DFT results

When Sn3Se2S (space group Immm) is calculated with r2SCAN+rVV10, the electric field gradient Vzz at Se is -1.18 ×10²¹ V/m², the electric field gradient Vzz at S is 1.02 ×10²¹ V/m², the magnitude of CQ(S) is 1.71 MHz and the highest-frequency S NQR line is 0.857 MHz.